Crystal	Space group	System	Functional	Remark	Result
(0001) BS surface	R3m	-	r2SCAN+rVV10	-	surface energy 0.15 J/m2
NaReO4	I41/a	-	r²SCAN	-	lattice thermal conductivity along the a axis at 300 K from the Boltzmann transport equation with r2SCAN 0.93 W/m-K; κ_lat,b (300 K, BTE, r2SCAN) 0.93 W/m-K; r2SCAN BTE lattice thermal conductivity along c at 300 K 0.85 W/m-K; phonon mean-free-path at a normalised accumulated thermal conductivity of 0.5 at 300 K (Peierls–Boltzmann equation, r²SCAN) 3.8 nm; isotropic average of the lattice thermal conductivity tensor at 300 K without isotopic disorder (phonon Boltzmann equation, r2SCAN meta-GGA) 0.91 W/m-K; 4ph scattering rate Γ_4ph normalised by the total rate for heat-carrying modes at 300 K (BTE with r2SCAN force constants) 20.6 %
WZn2SrN4	I-42m	-	r²SCAN	-	bulk-to-shear modulus ratio 2.45; longitudinal speed of sound 5.10 km s⁻¹; transverse acoustic velocity 2.62 km s⁻¹; average acoustic velocity 2.94 km s⁻¹; Debye temperature 367 K; κ_min 1.0 W/m-K
RhCoY2O6	P21/c	-	r2SCAN+U	-	Frohlich constant for electrons 1.82; electron polaron binding energy E_p 102 meV; polaron mass for electrons 2.7 m_0; effective LO phonon energy ħω_LO 55 meV
(311) spinel Al2ZnSe4 surface	-	-	r²SCAN	-	surface energy 0.49 J/m2
TiCr2NiO6	R3	-	r2SCAN+U and HSE06	-	elastic constant C11 367 GPa; elastic constant C12 162 GPa; elastic constant C13 153 GPa; elastic constant C33 328 GPa; elastic constant C44 117 GPa; elastic constant C14 -3.3 GPa
SnZnAsP	I212121	Mn-for-Sn substitution, in the growth limit that most favours this defect	r2SCAN with HSE06 band edges	further charges may be stable	defect formation energy of the -1 charge state for E_F at the valence band edge 1.62 eV; defect formation energy of the -2 charge state for E_F at the valence band edge 2.24 eV
In2RhLi	Fm-3m	-	r²SCAN	-	avg. Bader charge (Li) 0.85 e; avg. Bader charge (Rh) -1.15 e; avg. Bader charge (In) 0.15 e
CaSr3N2Cl2	R-3m	-	r²SCAN	-	ρ_calc 3.806 g/cm3; average nearest-neighbor distance ⟨d_NN⟩ 2.694 angstrom; length of lattice vector a 7.880 angstrom; lattice constant c 19.56 angstrom; Cl-site bond length averaged over the 6 nearest neighbours 3.018 angstrom
CrCu6O8	Fm-3m	-	r2SCAN+U	-	average Bader volume per Cu atom 13.7 Å^3; average Bader volume per Cr atom 7.6 Å^3; average Bader volume per O atom 11.3 Å^3
PtGeSe4	C2/m	-	GW (G₀W₀@r2SCAN)	-	calculated direct band gap 1.42 eV; Z(VBM) 0.75; Z_CBM 0.76; calculated fundamental gap including spin–orbit effects 1.06 eV; calculated minimum direct band gap with spin-orbit coupling 1.37 eV
MgCuAgF6	C2/c	-	r2SCAN+U	-	main component V_zz of the EFG tensor at Ag -17.0 ×10²¹ V/m²; Ag quadrupolar asymmetry parameter η_Q 0.89; main component V_zz of the EFG tensor at Cu -23.1 ×10²¹ V/m²; Cu quadrupolar asymmetry parameter η_Q 0.02; magnitude of C_Q(Cu) 123 MHz; highest Cu NQR frequency 61.5 MHz